Calculated properties

At the SCAN level, cubic ScHgAl (space group F-43m, cubic) shows a conventional cell volume of 258.8 Å³ and a number of atoms in the cell of 12. According to r2SCAN+rVV10, orthorhombic TbGeBi (space group Cmcm, orthorhombic) has a cell volume (12 atoms) of 302.8 Å³.